First-principles data

r2SCAN meta-GGA gives AgCu(SeO4)2 (P-1) a hole effective mass mh* at 13° from [010] of 2.5 m_0 and a mh at 9° to [001] of 3.2 m_0.
r2SCAN meta-GGA predicts that Ca5YbO6 (C2/m) has a dNN(Yb–O) of 2.38 Å and a dNN(Ca–O) of 2.39 Å.
r2SCAN meta-GGA gives orthorhombic ZnSiN2(010) surface (terminated by N over ZnSi) a height of occupied surface states above the valence-band maximum (VBM) of 0.20 eV, an empty surface state depth below EC of 0.45 eV and a direction-averaged surface stress (tensile positive) of -1.1 N/m.
r²SCAN+rVV10 predicts that Sc2Ge2N4Se (Amm2) has a mean atomic volume of 14.8 Å3/atom.
r2SCAN meta-GGA gives EuYIn2 (P4/mmm) a mean atomic volume of 28.4 Å3/atom.
r²SCAN+U predicts that Cs2TlVF6 (R-3m) has a ∂Eg/∂p of -8.0 meV/GPa, a calculated band gap volume deformation potential of 0.32 eV, a calculated hydrostatic deformation potential of the lowest direct gap (dE/d ln V) of 0.27 eV, a volume dependence of the magnetic moment, ∂ln m/∂ln V of 0.01 and a bulk modulus under hydrostatic loading of 40.8 GPa.
r²SCAN+rVV10 predicts that Sr3SnN (Pm-3m) has a principal EFG component Vzz at the Sr site of -17.3 ×10²¹ V/m², an asymmetry parameter of the electric field gradient at Sr of 0.00, a magnitude of the Sr quadrupole coupling constant of 128 MHz, a maximum strontium nuclear quadrupole resonance (NQR) frequency of 21.3 MHz, a principal EFG component Vzz at the Sn site of 0.00 ×10²¹ V/m² and a principal EFG component Vzz at the N site of 0.00 ×10²¹ V/m².
r2SCAN meta-GGA predicts that Sr2RhPt3Ga4 (P-4m2) has a principal EFG component Vzz at the Sr site of 1.38 ×10²¹ V/m², an asymmetry parameter of the electric field gradient at Sr of 0.05, a magnitude of the Sr quadrupole coupling constant of 10.2 MHz, a maximum strontium nuclear quadrupole resonance (NQR) frequency of 1.70 MHz, a principal EFG component Vzz at the Rh site of 3.94 ×10²¹ V/m² and an asymmetry parameter of the electric field gradient at Rh of 0.00.